tetragonal CdP2O6 (I-4, No. 82), gap: HSE06, wavelength: 589, thickness: 500 | an independent-particle absorption spectrum (r2SCAN, shifted to HSE06's gap) | calculated energy of the absorption threshold above the fundamental gap: 0.25 eV | spread in the absorption edge across light polarizations: 0.04 eV | optical absorption coefficient α at 589 nm: 0.00 per μm | photovoltaic efficiency limit for an absorber thickness of 500 nm: 0.0 % | index of refraction n for 589 nm light: 1.58 | birefringence Δn at 589 nm: 0.030
AcTeBr (Pnma), gap: HSE06, wavelength: 589, thickness: 500 | an independent-particle absorption spectrum (r2SCAN+D4, shifted to HSE06's gap) | calculated energy of the absorption threshold above the fundamental gap: 0.84 eV | spread in the absorption edge across light polarizations: 0.71 eV | optical absorption coefficient α at 589 nm: 0.08 per μm | photovoltaic efficiency limit for an absorber thickness of 500 nm: 9.0 % | index of refraction n for 589 nm light: 2.75 | birefringence Δn at 589 nm: 0.120
tetragonal ordered InAs0.25P0.75 (I-42m, No. 121), gap: G0W0, wavelength: 589, thickness: 500 | an independent-particle absorption spectrum (r2SCAN, shifted to G0W0's gap) | calculated energy of the absorption threshold above the fundamental gap: 0.05 eV | index of refraction n for 589 nm light: 3.50 | birefringence Δn at 589 nm: 0.002
perovskite CsCaH3, gap: G0W0, wavelength: 589, thickness: 500 | an independent-particle absorption spectrum (r2SCAN, shifted to G0W0's gap) | calculated energy of the absorption threshold above the fundamental gap: 0.00 eV | spread in the absorption edge across light polarizations: 0.00 eV | optical absorption coefficient α at 589 nm: 0.00 per μm | photovoltaic efficiency limit for an absorber thickness of 500 nm: 0.0 % | index of refraction n for 589 nm light: 1.69 | birefringence Δn at 589 nm: 0.000